Compound; Symmetry; Theory; Ce site magnetic moment without the 4f moments on Tb [μ_B]
orthorhombic CeSSe2Tb; Cmcm; r²SCAN+rVV10; 0.98